Simulation summary

Crystal & Symmetry & Theory & Plasmonic figure of merit −ε′/ε″ at 633 nm & Total solar absorptance of an opaque surface [%] & Luminous transmittance of a 10 nm thick film [%] & Hyperbolic window width [eV] & Mean imaginary part of the interband dielectric function from 800 to 2500 nm \\
\hline
trigonal PdAg$_2$Rb$_3$Cl$_9$ & No. 164 & r²SCAN+rVV10 & 0.44 & 60 & 78 & 0.00 & 15 \\